DFT results

Na6ICl5 in C2/m, monoclinic | r2SCAN+rVV10 | energy separation between the two highest valence bands 0.01 eV